First-principles data

HSE gives PbInTiBr6 (space group P1) a sizes of the largest moments within atomic spheres (Ti) of 0.86 μB.